Fe3Al2Ge [P63/mmc, no. 194]
functional: r²SCAN
magnetization μ_0M (r2SCAN): 0.00 T